Calculated properties

Al4CuCo (space group P3m1, No. 156) by r2SCAN -> electronic DOS in a window of about ±0.4 eV centered on the Fermi energy 0.398 states/eV per atom, spin polarization near the Fermi level -22.19 %, largest local magnetic moment (spin contribution) 1.044 Bohr magnetons
Cr3Ti4P6O24 (space group P-1, No. 2) by r²SCAN+U -> elastic stiffness C24 11.8 GPa, elastic stiffness C25 -0.1 GPa, elastic stiffness C26 -2.3 GPa, elastic stiffness C34 -5.8 GPa, elastic stiffness C35 -2.4 GPa, elastic stiffness C36 4.6 GPa
Si0.5Ge0.5/Si(110) heterostructure with an interfacial Ge or Si atom replaced by Sb, 0.6×10¹⁴ atoms/cm² by r2SCAN (remark: the alloy is an ordered stand-in) -> energy of segregation from the silicon interior to the interface 0.01 eV, dopant energy at the interface relative to that in bulk Si0.5Ge0.5 0.04 eV
FeCuLu2O5 (space group P-6m2, No. 187) by r²SCAN+U -> max. atomic moment 3.88 Bohr magnetons, magnetization 0.00 T, lowest energy among non-FM spin configurations, referenced to FM -168 meV per magnetic atom
VWS4 (space group Amm2) by BEEF-vdW -> ΔEf -0.88 eV/atom
ZnCdSe2 (space group Pmn2_1, No. 31), selenium antisite on the zinc site (Se_Zn) by DD-RSH-CAM -> double donor level (2+/+) above Ev 0.14 eV, double donor level (2+/+) below Ec 2.27 eV, donor level (+/0) above Ev 0.56 eV, donor level (+/0) below Ec 1.85 eV, transition level (0/2-) above Ev 1.95 eV, transition level (0/2-) below Ec 0.46 eV
BaS2 (space group C2/c), N on S's site by r²SCAN+rVV10 with HSE06 band edges -> number of unpaired spins in charge state +1 2, number of unpaired spins in charge state 0 1, number of unpaired spins in charge state -1 0.00
lutetium oxide (space group Ia-3, No. 206), hydrogen at an interstitial site (H_i), growth conditions most conducive to defect formation by r²SCAN with HSE06 band edges -> defect formation energy at the valence band maximum (q = +1) -1.67 eV, defect formation energy at the valence band maximum (q = -1) 4.82 eV